Simulation summary

C14H9CuNO5 (P2_1) by r2SCAN+rVV10 => calculated VBM–CBM gap 1.9 eV
PbBiO2F (P21/m), -1.5% uniaxial strain along [001] by r2SCAN => wavenumber of the lowest-lying optical phonon at the Brillouin zone centre (negative if imaginary) 49.94 cm⁻¹, relative permittivity ε_r (electronic contribution, averaged over directions) 4.634, mean long-wavelength refractive index 2.153
KNaTcBr6 (P-31c) by r2SCAN+rVV10 shifted to the HSE06 gap => RI (long-wavelength limit) 1.95, ε_∞ 3.80, real refractive index (589 nm) 2.07, zero-frequency electronic birefringence Δn(0) 0.010, 589 nm birefringence 0.019, Abbe no. 8.3
ZrTiIn2 (P4/mmm) by r2SCAN => intraband plasma frequency 3.18 eV, v_F,rms 3.61 ×10⁵ m/s, ρ·λ 19.4 ×10⁻¹⁶ Ω m², lowest plasma frequency ω_p 3.15 eV, maximum plasma frequency 3.19 eV, ρλ along the most favorable axis 18.9 ×10⁻¹⁶ Ω m²
Cr2P5O15 (P2/c) by r2SCAN+U => energy above hull (E_hull) 61 meV atom⁻¹, density 3.07 g/cm3
alumotantite (aluminum tantalate), O interstitial by r2SCAN with HSE06 band edges => (+2/+1) level relative to the valence band maximum 0.76 eV, (+2/+1) level's depth below the conduction band minimum 4.20 eV, (+1/0) level relative to the valence band maximum 1.22 eV, (+1/0) level's depth below the conduction band minimum 3.73 eV, (0/-2) level relative to the valence band maximum 3.15 eV, (0/-2) level's depth below the conduction band minimum 1.81 eV
K2NaUCl6 (Fm-3m) by PBEsol => magnetic moment 0.3 μ_B/atom
Sc4CTe2Se (P2/m) by r2SCAN => Fermi-level density of states g(E_F) in the presence of SOC 0.39 per eV per atom
Ba2LaTaO6 (P2_1/c), La-on-Ta antisite defect by r2SCAN with HSE06 band edges (remark: further charges may be stable) => zero-phonon line energy E_ZPL for capture of an electron by the defect with charge -1 3.73 eV, structural relaxation energy after a defect of charge -1 captures an electron 0.53 eV, mean phonon energy ħω for electron capture at q = -1 63 meV, lower-bound Huang-Rhys factor for capture of an electron by the defect with charge -1 8.5, classical nonradiative multiphonon (NMP) barrier for electron capture in charge state -1 4.82 eV, emission peak energy for radiative electron capture in charge state -1 3.20 eV
Ca5VN5 (Pbcm), 600 K by r2SCAN => size of cubic forces relative to harmonic forces in per cent for classical thermal motion 19, Γ_4ph as a percentage of Γ_total for heat-carrying phonons 10, percentage contribution of tunneling to thermal conductivity 32
Ag2NiMn2S6 (C2/m) by r2SCAN => principal EFG component V_zz at the Ag site -19.8 ×10²¹ V/m², asymmetry parameter of the electric field gradient at Ag 0.04, principal EFG component V_zz at the Ni site -1.30 ×10²¹ V/m², asymmetry parameter of the electric field gradient at Ni 0.83, absolute value of eQV_zz/h at the nickel nucleus 5.08 MHz, Ni NQR frequency ν_NQR (highest line) 2.82 MHz
La2Pd2Sn (Immm) by HSE06 => formation energy per atom -1.1 eV/atom
LaCuSnSe2S (Cmcm) by r2SCAN shifted to the HSE06 gap => calculated onset energy in excess of the band gap E_g 0.28 eV, direct absorption edge (α = 10 μm⁻¹) 2.57 eV, direct optical absorption coefficient α at λ = 589 nm 1.3 per μm, ideal solar conversion efficiency of a 0.5 micron thick PV cell without phonon-assisted absorption 18.7 %
amorphous Y0.9Ge0.1O1.55/GaN by r2SCAN (remark: a learned potential made the glass) => gate dielectric density 4.911 g/cm3, electronic dielectric constant of the gate insulator 3.689
AgCo2Se4 (Fd-3m) by r2SCAN => modulus of elasticity in shear 24.0 GPa, Young modulus 66.4 GPa, negative ratio of transverse to axial strain 0.38, density 6.72 g/cm3, B 92.4 GPa, elastic anisotropy index Aᵁ 0.02
C22H12N2O2S (P-1), under 1 GPa pressure by PBEsol+D3(BJ) => calculated direct band gap 0.815 eV
BaSr2Ca (Pmm2) by r2SCAN => elastic modulus c44 11.7 GPa, elastic modulus c55 3.0 GPa, elastic modulus c66 13.4 GPa
Pt3IrSi2 (P-4m2) by AM05 => formation energy per atom -0.8 eV/atom
Cu5Ag (Cmmm) by r2SCAN => ⟨q_Bader⟩(Cu) 0.04 e, ⟨q_Bader⟩(Ag) -0.18 e
MoPt3 (I4/mmm) by r2SCAN+SOC => cell volume per atom 15 Å3/atom
PbBrI (C2/m) by rVV10 => wavenumber of the lowest-lying optical phonon at the Brillouin zone centre (negative if imaginary) 21.23 cm⁻¹
L12 Mg3In (Pm-3m) by r2SCAN => real part of the dielectric function at 633 nm -28, imaginary relative permittivity (2nk) at 633 nm 16
Li8CoO6 (P6_3cm) by r2SCAN+U => maximum phonon frequency 750 cm⁻¹, highest zone-center longitudinal optical phonon frequency 734 cm⁻¹, arithmetic mean of the phonon frequencies 414 cm⁻¹, θ_D (from mean phonon frequency) 795 K, largest frequency gap in the phonon band structure 0 cm⁻¹, zero-point energy (ZPE) 77.1 meV atom⁻¹
ScGa7N8 (Cm), neutral Sc monovacancy, Sc-rich by r2SCAN => ΔE_f without atomic relaxation 9.66 eV, change in net magnetisation 3 Bohr magnetons